Computed values

At the r2SCAN level, GaIrRh6 (#123) shows a reflectance (450 nm) of 70 %, a reflectance (550 nm) of 77 %, a reflectance (633 nm) of 78 % and a reflectance (650 nm) of 78 %. At the r2SCAN level, Ni3Fe (#123) shows a colour CIELAB (L*) of 85, a colour CIELAB (a*) of -1, a colour CIELAB (b*) of 0.00 and a colour CIELAB (C*) of 1. According to r2SCAN, Bi2In4Li2SeS3 (#5) has a formation energy of -0.7 eV/atom. At the r2SCAN level, Zn4LaBa (#191) shows an absorption of a small sphere in water (400 to 700 nm) of 25 μm²/μm³ and an absorption of a small sphere in water (700 to 1350 nm) of 5.8 μm²/μm³. According to r2SCAN, Au4Mg2LaCa (#166) has a shear modulus of 25.5 GPa, a Young's modulus of 66.9 GPa, a Poisson ratio of 0.31, a density of 9.30 g/cm³, a hydrostatic bulk modulus of 56.1 GPa and a universal anisotropy index of 0.51. According to r2SCAN+rVV10, PtHgO2 (#194) has a magnetic moment of 0.0 μB/atom. According to r2SCAN shifted to the HSE06 gap, Ca2CuTe4O10F2 (#2) has an onset of direct absorption at 1 per μm of 4.08 eV, a computed onset above band gap of 0.03 eV, an onset of direct absorption at 10 per μm of 5.50 eV, a direct absorption at 589 nm of 0.00 per μm and an efficiency of an ideal solar cell 0.5 μm thick by direct absorption of 0.0 %. According to PBEsol, CrNb8 (#139) has an elastic constant C33 of 268.2 GPa, an elastic constant C44 of 8.18 GPa and a Poisson's ratio (Hill average) of 0.448.